[LDA] KNaO (P4/nmm): conventional cell volume = 91.27 Å³, number of formula units Z = 2
[HSE06] HfAuZn2 (F-43m, #216): conventional cell volume (16 atoms) = 271.2 Å³
[r²SCAN] HfGe2 (Amm2, #38): conventional cell volume (Z = 12) = 646.6 Å³, volume per atom = 17.96 Å³
[r²SCAN] Lu4O5 (P63/mmc): conventional cell volume = 276.5 Å³, number of atoms in the cell = 18, volume per atom = 15.36 Å³
[PET-OMAD-S (machine-learned potential)] HfZrSi2 (Pmn2_1, #31): conventional cell volume = 136.0 Å³, number of formula units Z = 2
[r2SCAN+D3(BJ)-ATM] K2CaTiS4 (P2/m, #10): conventional cell volume = 185.5 Å³, number of atoms in the cell = 8, volume per atom = 23.19 Å³
[HSE06] Li4HfS4 (I-42m): conventional cell volume = 393.9 Å³, number of atoms in the cell = 18, volume per atom = 21.88 Å³
[r²SCAN] LiRuO2 (Pnnm, #58): conventional cell volume (8 atoms) = 69.44 Å³
[PET-MAD-S 1.6+D3(BJ) (machine-learned potential)] Rb5Au3O2 (Pbam): conventional cell volume (20 atoms) = 579.6 Å³
[PET-OMAD-S (machine-learned potential)] La2AsSe (I4_1/amd, #141): conventional cell volume (16 atoms) = 451.9 Å³
[PET-MAD-S 1.6 (machine-learned potential)] In2NSb (P-4m2, #115): conventional cell volume (8 atoms) = 189.6 Å³, volume per atom = 23.70 Å³
[r2SCAN+rVV10] C20H8Br2Mn2O8S2 (P-1, #2): conventional cell volume = 545.4 Å³, number of formula units Z = 1
[r2SCAN+rVV10] Ta3Nb5Pb (Imm2): conventional cell volume (Z = 2) = 334.3 Å³
[r2SCAN+rVV10] BaHgS2 (R-3m, #166): conventional cell volume (hexagonal axes, 12 atoms) = 457.9 Å³
[HSE06] HgMg5S4Te2 (R3, #146): conventional cell volume (hexagonal axes) = 953.3 Å³, number of formula units Z = 3
[rev-vdW-DF2] HfTiTa2Si8 (P2, #3): conventional cell volume = 179.6 Å³, number of atoms in the cell = 12